Simulation summary

intermetallic MgPdSn3 (space group C2/m) was studied in DFT (r2SCAN), where its absolute value of the nuclear quadrupole coupling constant of palladium equals 31.8 MHz and its maximum palladium nuclear quadrupole resonance (NQR) frequency equals 9.48 MHz.
Within DFT (r2SCAN), LaCuW2O8 (space group P-1) is found to have an absolute value of the nuclear quadrupole coupling constant of copper of 46.8 MHz, a maximum copper nuclear quadrupole resonance (NQR) frequency of 24.3 MHz, a tungsten electric field gradient (V_zz) of 20.8 ×10²¹ V/m² and an EFG asymmetry parameter η at the W site of 0.99.